{"formula": "Ba2PdAu6Si", "sg": "R-3m", "xc": "DFT (r2SCAN)", "bulk modulus B [GPa]": 79}
{"formula": "CuAu-I Ga0.5Al0.5As", "case": "interstitial aluminum (Al_i), in the growth regime where the defect forms most readily", "xc": "r²SCAN with HSE06 band edges", "remark": "further charges may be stable", "charge-state +3 formation energy (EF at the VB maximum) [eV]": 1.01, "charge-state +2 formation energy (EF at the VB maximum) [eV]": 1.56}
{"formula": "C4H10Cl2N2NiO2", "sg": "P2_1/c, no. 14", "xc": "r²SCAN+rVV10 shifted to the HSE06 gap", "principal refractive index at 589 nm (axis inclined 25° to c)": 1.53, "RI at 589 nm (vibration direction 32° from a)": 1.63, "refractive index along the b axis at 589 nm": 1.65}
{"formula": "ScRh2Sb2", "sg": "Pmmn", "xc": "DFT (r2SCAN)", "theoretical density [g/cm3]": 8.38}